Calculated properties

crystal	symmetry	system	functional	result
tetragonal AuCuPtSc	No. 119	-	DFT (r2SCAN)	N(E_F) 0.36 per eV per atom
tetragonal SnPt2	No. 139	-	DFT (r2SCAN)	5d-projected local density of states at the Fermi level per eV per platinum atom 0.24; 5s-projected local density of states at the Fermi level per eV per tin atom 0.079; 5p-projected local density of states at the Fermi level per eV per tin atom 0.32
Cs2LiAmCl6	Fm-3m	-	hybrid DFT (HSE06)	calculated bandgap 2.95 eV
trigonal PtNbSe2Te2	No. 164	-	r2SCAN+rVV10	crystallographic density D_x 7.930 g/cm3; mean distance to the closest neighbouring atom 2.659 Å; a-axis lattice constant 3.714 Å; lattice parameter c 12.29 Å; mean distance between the niobium site and the 6 closest atoms 2.805 Å
hexagonal AlBeLa3S7	No. 173	Be-on-Al antisite defect, Δμ at the growth limit of lowest defect ΔH_f	r2SCAN with HSE06 band edges	formation energy with the Fermi level at midgap 0.19 eV
ZrPtGe	Pnma	-	DFT (r2SCAN)	rigidity modulus 88.5 GPa; modulus of elasticity in tension 229 GPa; Poisson's ratio 0.29; crystallographic density D_x 11.6 g/cm3; B 182 GPa; universal anisotropy index A^U 0.09
TiNbMoAl	P4mm	-	hybrid DFT (HSE06)	atomic volume 16.3 Å3/atom
orthorhombic LaTlCl4	No. 62	-	r2SCAN+rVV10	formation energy relative to the convex hull 0.0 meV per atom; cohesive energy 4.31 eV atom⁻¹; crystallographic density D_x 5.02 g/cm3; SOC-corrected formation energy -2.306 eV atom⁻¹
Ti3TaFe	C2/m	-	DFT (r2SCAN)	Bader partial charge averaged over Ti sites 0.88 e; Bader partial charge averaged over Ta sites -1.10 e; Bader partial charge averaged over Fe sites -1.56 e
hexagonal ordered Mg0.75Hg0.25O	No. 187	-	hybrid DFT (HSE06)	atomic volume 13.0 Å3/atom
ZnGaAl3	P21/m	-	DFT (r2SCAN)	reflectance at 450 nm 91 %; reflectance at 550 nm 92 %; reflectance at 633 nm 92 %; reflectance at 650 nm 92 %
Fr2NiF5	P4/mmm	-	hybrid DFT (HSE06)	largest absolute integrated magnetization in any Ni atomic sphere 0.86 Bohr magnetons